Simulation summary

## MgMnMo2O8 (P-1), 2 + 2 superlattice
SevenNet-0 (machine-learned potential) results
remark: not the ground state
shear modulus (Hill average): 34.77 GPa
Young's modulus (Hill average): 94.77 GPa
Poisson's ratio (Hill average): 0.363
longitudinal speed of sound in a polycrystal: 5.847 km/s
transverse speed of sound in a polycrystal: 2.713 km/s
elastic Debye temperature: 400.8 K

## Ta3Sn (Pm-3n, cubic), -0.5% uniaxial strain along [111]
DFT-LDA results
density of states within about 0.2 eV of the Fermi level: 1.122 states/eV per atom

## TlPbCeCl6 (P-31c, trigonal)
r²SCAN+U results
electron density of states mass: 34 m_e
effective density of conduction states at 300 K: 4.9e+21 per cm³
distance to the next conduction band of its spin: 0.00 eV
distance to the conduction bottom of the other spin: 0.82 eV
hole density of states mass: 24 m_e
effective density of valence states at 300 K: 3e+21 per cm³

## Lu3TaO7 (P-1, triclinic)
DFT (r2SCAN) results
energy above hull: 8 meV/atom
cohesive energy: 7.38 eV/atom
density: 9.72 g/cm³
formation energy with spin-orbit coupling: -3.664 eV/atom

## HfO2(010) [Pbca]/cubic Ta(100) junction
r²SCAN+rVV10 results
remark: an idealized interface; this method failed its lab check
inverse interface capacitance with relaxed ions: -0.6 m²/F
added equivalent oxide thickness with relaxed ions: -0.2 Å

## ZrSnSe4 (P2/m, monoclinic)
hybrid DFT (HSE06) results
theoretical band gap with spin-orbit coupling: 0.00 eV

## AgAl16Ti7O40 (Fmm2)
DFT (r2SCAN) results
bulk modulus: 200 GPa

## Rb4VS4 (P4_2/nmc, tetragonal)
r²SCAN + spin-orbit coupling results
orbital moments (spins along c, V): -0.005 μB
orbital moments (spins along a, V): -0.022 μB